[r2SCAN] Ca3Ga2As4 [#58], (010) face, Ca-terminated, with As beneath, from the bulk band edges: VBM depth below vacuum = 2.92 eV
[r2SCAN] LiTiPtTl [#216]: hole effective mass mh* harmonically averaged over directions = 0.843 mₑ
[r2SCAN+rVV10] PbTiO3 [#11]: electron affinity EEA of the free-standing monolayer = 2.07 eV, layer thickness between outermost atomic planes = 4.43 Å, stacking period per layer in the parent crystal = 6.30 Å, min. interlayer contact length = 3.30 Å
[r2SCAN] SrRuO5 [#2]: average volume per atom = 16.3 Å³/atom
[r2SCAN] SmCoAsO [P4/nmm]: K0 = 107 GPa
[DSH] PbCd3Se4 [#121]: calculated energy gap = 2.12 eV
[r2SCAN+rVV10] RbZnPS4 [#11]: electron mass parallel to the b-axis = 0.74 mₑ, electron effective mass at 2° from [101] = 1.0 mₑ, electron effective mass at 22° from [10−1] = 11 mₑ
[r2SCAN] Sr2Pt4GeAs3 [#115]: ⟨q_Bader⟩(Sr) = 1.44 e, ⟨q_Bader⟩(Pt) = -0.77 e, ⟨q_Bader⟩(Ge) = 0.33 e, ⟨q_Bader⟩(As) = -0.04 e
[HSE06] chalcopyrite AgGaSe2 [#122], V_Ga (remark: further charges may be stable): (+2/+1) charge transition level above the VBM = 0.23 eV, (+2/+1) charge transition level below the CBM = 1.17 eV, (−2/−3) charge transition level above the VBM = 1.11 eV, (−2/−3) charge transition level below the CBM = 0.29 eV
[HSE06+SOC] BiSb3Te6 [#166], mobile electrons: maximum power factor per unit relaxation time (PF/τ) for Seebeck magnitudes ≥ 100 μV/K at 600 K = 10 ×10¹⁰ W/(m K² s), maximum power factor per unit relaxation time (PF/τ) for Seebeck magnitudes ≥ 100 μV/K at 900 K = 13 ×10¹⁰ W/(m K² s)
[r2SCAN] BaAg2In2 [#139]: Fermi-level density of states = 0.44 per eV per atom
[r2SCAN] HgZn3O4 [#31]: calculated min. direct gap (incl. SOC) = 0.08 eV
[r2SCAN] GaAlTeO6 [#102], temp. 300 K: κph = 24 W/m-K, isotopically pure lattice thermal conductivity = 24 W/m-K, lattice thermal conductivity at a crystallite size of 100 nm = 12 W/m-K, phonon thermal diffusivity Dph = 8.3 mm²/s, CV per unit volume = 2.85 MJ/(m³ K), mode-heat-capacity-weighted average anharmonic linewidth as a percentage of frequency = 0.85
[r2SCAN] Al9Si2O16(BO3) [Cm]: crystal density = 3.12 g cm⁻³, signed distance to the hull of all other phases (positive above) = 12 meV per atom, cohesive energy = 6.48 eV/atom
[r2SCAN] Bi5Sb2O12 [#12]: resistivity–mean free path product along the worst axis = 241 ×10⁻¹⁶ Ω m²
[r2SCAN+rVV10] TaSe2 [#12]: Ta 5d orbital occupancy per atom = 3.8, Se 4p orbital occupancy per atom = 4.4, band center ε_4p − E_VBM of occupied Se states = -3.54 eV
[MS2] spinel FeCr2S4 [Fd-3m]: calculated minimum direct band gap = 0.62 eV
[r2SCAN] SmRu2B2 [#70], (111) face, Sm-terminated, with B beneath: half the trace of the surface stress tensor (tensile positive) = 1.4 N/m
[HSE06+D3] CO2 [Pa-3], at 4 GPa: calculated energy gap = 8.95 eV
[r2SCAN] MgMnN2 [#62]: maximum local moment m_max = 2.46 μB, saturation magnetisation μ_0M_s = 0.00 T, energy change from FM to the most stable non-FM ordering = -27 meV per magnetic atom
[r2SCAN] HfTi3Bi2As2 [#156]: interband ε2 at 3 eV = 17, interband ε2 at 5 eV = 9.6
[PET-OMat, harmonic, on a structure that the potential relaxed and DFT didn't] LaMnNi2 [#63]: lowest Γ-point optical phonon frequency from a machine-learned potential (negative if imaginary) = 43 cm-1, highest Γ-point phonon frequency without LO-TO splitting (machine-learning potential) = 285 cm-1, minimum phonon frequency over cell-doubling q-points with a machine-learned interatomic potential (negative values denote imaginary frequencies) = -26 cm-1, MLIP minimum phonon frequency ω_min (negative if imaginary, otherwise 0) = -26 cm-1, maximum phonon frequency (machine-learning potential) = 286 cm-1
[r2SCAN] La2SiN3 [Cmce]: average atomic basin volume of lanthanum from Bader analysis = 20.1 Å³, average atomic basin volume of silicon from Bader analysis = 3.3 Å³, average atomic basin volume of nitrogen from Bader analysis = 15.4 Å³
[r2SCAN] Co3GaGe3 [#5]: maximum local moment m_max = 0.56 μB, saturation magnetisation μ_0M_s = 0.00 T, magnitude of the spin polarization at the Fermi level = 14 %
[r2SCAN] Ca4PtAg2 [#166]: distance between the nearest calcium and platinum atoms = 3.06 Å, distance between the nearest calcium and silver atoms = 3.07 Å
[BEEF-vdW] MgPtO3 [#161], (11-20) face, 7.7 Å thick layer: E_vac − E_CBM = 6.31 eV
[PET-OMat-S (machine-learned potential)] Mo2CrMn3 [R-3m]: K0 = 253 GPa
[r2SCAN+rVV10] AgMgCl3 [R-3], (0001) surface: VBM depth below vacuum = 7.45 eV
[r2SCAN+U] AgVF5 [#15]: calculated minimum direct band gap = 0.97 eV
[Boltzmann equation in PET-OMat, on a structure that the potential relaxed and DFT didn't] Y4Cu2O7 [#12], temperature: 300: directionally averaged lattice contribution to the thermal conductivity at 300 K (MLFF + BTE) = 5.39 W/m-K, MLIP-BTE lattice thermal conductivity κL in the best-conducting direction at 300 K = 5.89 W/m-K, smallest principal value of the MLIP-based BTE lattice thermal conductivity tensor at 300 K = 5.02 W/m-K, anisotropy factor κ_lat(max)/κ_lat(min) at T = 300 K from the BTE with MLIP force constants = 1.17, orientation-averaged phonon thermal conductivity at 300 K excluding phonon-isotope scattering (BTE with MLIP force constants) = 5.43 W/m-K, MLIP-predicted mean relative line width of the phonon modes at 300 K from the Peierls-Boltzmann equation = 2.31 %
[r2SCAN] Ba3Ga2SnGe [Imm2]: interband ε2 at 3 eV = 12, interband ε2 at 5 eV = 6.0
[r2SCAN+rVV10] Fm-3m PbTe(110) on P21/m V2O5(001): separation work = 0.628 J/m^2, minimum interfacial distance = 2.34 Å, interfacial dipole = -2.59 eV